Calculated properties

CuH₁₀C₁₀P₂O₂I (C2, No. 5) by r2SCAN meta-GGA (remark: signs depend on the cell's orientation) => second harmonic generation (SHG) coefficient d16 -4.22 pm/V, second harmonic generation (SHG) coefficient d23 -2.37 pm/V, second harmonic generation (SHG) coefficient d14 1.51 pm/V, second harmonic generation (SHG) coefficient d22 -0.77 pm/V
benitoite-type TlGe₃TaO₉ by r2SCAN meta-GGA (remark: signs depend on the cell's orientation) => second harmonic generation (SHG) coefficient d22 0.31 pm/V
Ba₃CaTiWO₉ (P6₃mc, No. 186) by r2SCAN meta-GGA (remark: signs depend on the cell's orientation) => second harmonic generation (SHG) coefficient d33 -1.53 pm/V, second harmonic generation (SHG) coefficient d31 0.76 pm/V
CaMg₂MoN₄ (Pmn2₁, No. 31) by r2SCAN meta-GGA (remark: signs depend on the cell's orientation) => second harmonic generation (SHG) coefficient d31 6.06 pm/V, second harmonic generation (SHG) coefficient d33 -4.56 pm/V, second harmonic generation (SHG) coefficient d32 3.60 pm/V
Sr2P6O17 (P21) by r2SCAN meta-GGA (remark: signs depend on the cell's orientation) => second harmonic generation (SHG) coefficient d22 -0.29 pm/V, second harmonic generation (SHG) coefficient d23 0.13 pm/V, second harmonic generation (SHG) coefficient d14 -0.13 pm/V, second harmonic generation (SHG) coefficient d16 0.10 pm/V
In4Sn3O12 (P1) by r2SCAN meta-GGA (remark: signs depend on the cell's orientation) => second harmonic generation (SHG) coefficient d22 0.12 pm/V, second harmonic generation (SHG) coefficient d32 0.09 pm/V, second harmonic generation (SHG) coefficient d23 -0.03 pm/V, second harmonic generation (SHG) coefficient d31 -0.01 pm/V
InS (R3m, No. 160) by r2SCAN meta-GGA (remark: signs depend on the cell's orientation) => second harmonic generation (SHG) coefficient d22 26.4 pm/V, second harmonic generation (SHG) coefficient d33 5.33 pm/V, second harmonic generation (SHG) coefficient d31 -0.92 pm/V
CdBeSe2 (Pna21) by r2SCAN meta-GGA (remark: signs depend on the cell's orientation) => second harmonic generation (SHG) coefficient d33 -19.7 pm/V, second harmonic generation (SHG) coefficient d32 9.74 pm/V, second harmonic generation (SHG) coefficient d31 5.43 pm/V
Y3VO7 (C2221) by r2SCAN meta-GGA (remark: signs depend on the cell's orientation) => second harmonic generation (SHG) coefficient d14 0.93 pm/V
Sr(PF6)2 (P-4m2) by r2SCAN meta-GGA (remark: signs depend on the cell's orientation) => second harmonic generation (SHG) coefficient d31 -0.28 pm/V
Li₂CdSiS₄ (Pmn2₁, No. 31) by r2SCAN meta-GGA (remark: signs depend on the cell's orientation) => second harmonic generation (SHG) coefficient d33 7.11 pm/V, second harmonic generation (SHG) coefficient d31 -3.82 pm/V, second harmonic generation (SHG) coefficient d32 -2.83 pm/V
SrAu₂GeSe₂S₂ (C2, No. 5) by r2SCAN meta-GGA (remark: signs depend on the cell's orientation) => second harmonic generation (SHG) coefficient d16 -20.5 pm/V, second harmonic generation (SHG) coefficient d23 13.7 pm/V, second harmonic generation (SHG) coefficient d14 -0.97 pm/V, second harmonic generation (SHG) coefficient d22 0.58 pm/V